Formula  Space group  Theory  Result
PuSnBr6  #12  r2SCAN+rVV10  volume of the unit cell 550.7 Å³; number of formula units Z 2; volume per atom 34.42 Å³
K2H2S  #15  r2SCAN meta-GGA  volume of the unit cell (20 atoms) 410.3 Å³
Ag3CuBr8  #166  MACE-MPA-0 (machine-learned potential)  volume of the unit cell (hexagonal axes, 36 atoms) 947.9 Å³
TiCo2Al  P4/mmm  GGA-PBEsol  volume of the unit cell (4 atoms) 47.82 Å³